r²SCAN+rVV10 gives P42/mnm MgF2(110) covered by P63/m Ba4Ta2O9(10-12) a work per unit area to separate the interface into two free surfaces of 0.759 J/m², a d_min (film–substrate) of 1.95 Å and an interfacial dipole of -1.20 eV.
r²SCAN+rVV10 gives P6/mmm TaB2(10-11) on Pmmn Cu3Sn(021) a work per unit area to separate the interface into two free surfaces of 2.21 J/m², a d_min (film–substrate) of 2.09 Å and a work function difference (film minus the substrate) of -0.0288 eV.
r²SCAN+rVV10 predicts that Fd-3m ZnAl2S4(111) on P63/mmc SrIn2P2(0001) has a work per unit area to separate the interface into two free surfaces of 1.31 J/m², a d_min (film–substrate) of 2.46 Å and an interfacial dipole of -0.11 eV.
r²SCAN+rVV10 gives R-3m CuAlO2(01-12) covered by F-43m GaAs(110) a work per unit area to separate the interface into two free surfaces of 0.428 J/m², a d_min (film–substrate) of 2.12 Å and an interfacial dipole of 0.288 eV.
r²SCAN+rVV10 gives CuAu(101) on NbB(111) a reversible work per unit area to separate the interface into two free surfaces of 3.16 J/m², a metal–substrate work of adhesion Wa (not exceeding 2σ_metal) of 2.81 J/m², a contact angle (CA) of 0 degrees and an interfacial separation of 1.93 Å.
r²SCAN+rVV10 gives Cmc21 Rb2S3(010) covered by R-3m NaTmS2(10-14) a work per unit area to separate the interface into two free surfaces of 0.67 J/m², a d_min (film–substrate) of 2.88 Å and an interfacial dipole of 1.99 eV.
r²SCAN+rVV10 predicts that Pnma YFeO3(100) covered by P2/c Lu2WO6(001) has a work per unit area to separate the interface into two free surfaces of 2.20 J/m² and a d_min (film–substrate) of 1.93 Å.
r²SCAN+rVV10 predicts that P42/mnm TiO2(100) covered by C2/c LaNbO4(010) has a work per unit area to separate the interface into two free surfaces of 0.614 J/m², a d_min (film–substrate) of 1.95 Å and an interfacial dipole of -0.822 eV.
r²SCAN+rVV10 predicts that Sr(111) on diamond-type C(111) (remark: this method failed its lab check) has a reversible work per unit area to separate the interface into two free surfaces of 1.53 J/m², a metal–substrate work of adhesion Wa (not exceeding 2σ_metal) of 0.86 J/m² and a contact angle (CA) of 0 degrees.
r²SCAN+rVV10 predicts that P-3m1 BaMg2Bi2(0001) covered by R-3 MnTiO3(0001) has a work per unit area to separate the interface into two free surfaces of 1.70 J/m², a d_min (film–substrate) of 2.26 Å and an interfacial dipole of -2.26 eV.
r²SCAN+rVV10 gives Ia-3 Sc2O3(100) covered by P43212 ZnP2(001) a work per unit area to separate the interface into two free surfaces of 0.93 J/m², a d_min (film–substrate) of 1.89 Å and an interfacial dipole of 0.94 eV.
r²SCAN+rVV10 predicts that F-43m ZnS(110) on P42/mnm SnO2(100) has a work per unit area to separate the interface into two free surfaces of 0.39 J/m², a d_min (film–substrate) of 2.03 Å and an interfacial dipole of -0.37 eV.
r²SCAN+rVV10 predicts that Pm-3n V3Si(110) covered by Pbcn W2C(010) has a work per unit area to separate the interface into two free surfaces of 6.39 J/m², a d_min (film–substrate) of 1.94 Å and a work function difference (film minus the substrate) of 0.778 eV.
r²SCAN+rVV10 gives I-43d Th3P4(110) covered by Fm-3m Au(111), fit 2 (remark: this method failed a lab check: work of separation) a work per unit area to separate the interface into two free surfaces of 1.87 J/m².
r²SCAN+rVV10 gives Immm CsS(101) covered by Fm-3m CsF(110), fit 2 a work per unit area to separate the interface into two free surfaces of 0.446 J/m², a d_min (film–substrate) of 2.76 Å and an interfacial dipole of 0.466 eV.
r²SCAN+rVV10 gives Pnma Cr3C2(001) covered by P63mc MoN(10-10) a work per unit area to separate the interface into two free surfaces of 6.02 J/m², a d_min (film–substrate) of 2.02 Å and a work function difference (film minus the substrate) of 0.08 eV.
r²SCAN+rVV10 predicts that F-43m BP(110) covered by R3m BaTiO3(11-20) has a work per unit area to separate the interface into two free surfaces of 1.56 J/m², a d_min (film–substrate) of 1.45 Å and an interfacial dipole of -1.73 eV.
r²SCAN+rVV10 gives Pm-3m ZrRu(100) covered by Pnnm NiSb2(101), fit 2 a work per unit area to separate the interface into two free surfaces of 3.01 J/m², a d_min (film–substrate) of 2.59 Å and a work function difference (film minus the substrate) of 0.570 eV.
r²SCAN+rVV10 predicts that F-43m LiZnN(110) on F-43m InP(110) has a work per unit area to separate the interface into two free surfaces of 0.971 J/m², a d_min (film–substrate) of 1.75 Å and an interfacial dipole of -1.47 eV.
r²SCAN+rVV10 predicts that Fm-3m CoSi2(111) covered by Pm-3m TmAu(111) has a work per unit area to separate the interface into two free surfaces of 2.62 J/m², a d_min (film–substrate) of 2.68 Å and a work function difference (film minus the substrate) of -2.51 eV.
r²SCAN+rVV10 gives P63/mmc Ru(10-10) covered by P4/mmm MnPt(001), fit 3 a work per unit area to separate the interface into two free surfaces of 4.68 J/m², a d_min (film–substrate) of 2.54 Å and a work function difference (film minus the substrate) of -0.200 eV.
r²SCAN+rVV10 predicts that C2221 BaNb2O6(010) on Fd-3m Bi2Sn2O7(110) has a work per unit area to separate the interface into two free surfaces of 1.09 J/m², a d_min (film–substrate) of 2.02 Å and an interfacial dipole of -0.27 eV.
r²SCAN+rVV10 predicts that F-43m ZnTe(110) covered by P2/c InNbO4(110) has a work per unit area to separate the interface into two free surfaces of 0.48 J/m², a d_min (film–substrate) of 1.94 Å and an interfacial dipole of -0.01 eV.
r²SCAN+rVV10 gives P-3m1 PtS2(0001) covered by Fm-3m YH2(111) (remark: this method failed a lab check: work of separation) a work per unit area to separate the interface into two free surfaces of 1.87 J/m².